Calculations on C2/m As2Te3(100) on P4/nmm NdOBr(001) with r2SCAN+rVV10 yield a work of separation of 0.20 J/m², a shortest distance across of 3.61 Å and an interface dipole of -0.08 eV.
With r2SCAN+rVV10, we obtain for P6/mmm TaB2(10-11) on P31c Ge3N4(10-10) (remark: this method failed a lab check: work of separation) a work of separation of 2.24 J/m².
With r2SCAN+rVV10, we obtain for P-3m1 PtSe2(0001) on P42/mnm SnO2(100) (remark: this method failed a lab check: work of separation) a work of separation of 0.41 J/m².
Calculations on a film of cubic CdS(110) on tetragonal AlInP2(100) [zincblende (110)] with r2SCAN+rVV10 yield a work of separation of 1.77 J/m², a shortest distance across of 2.31 Å and an interface dipole of -0.208 eV.
Calculations on RuAl(110) on KCl(001) (rock salt structure) with r2SCAN+rVV10 (remark: this method failed a lab check: a work of adhesion's change between two substrates) yield a work of separation of 0.44 J/m², a work of adhesion (at most twice the metal's surface energy) of 0.44 J/m² and a contact angle of 147 degrees.
With r2SCAN+rVV10, we obtain for a film of hexagonal Dy(0001) on cubic CoSi2(111) a work of separation of 4.03 J/m², a shortest distance across of 2.62 Å and a contact potential of -1.87 eV.
With r2SCAN+rVV10, we obtain for a film of cubic RbH(100) on tetragonal CdZnTe2(001) [zincblende (100)] a work of separation of 0.56 J/m², a shortest distance across of 1.61 Å and an interface dipole of -2.28 eV.
Calculations on a film of cubic Ar(100) on rhombohedral Ga2O3(01-12) with r2SCAN+rVV10 yield a work of separation of 0.19 J/m², a shortest distance across of 3.14 Å and an interface dipole of -0.33 eV.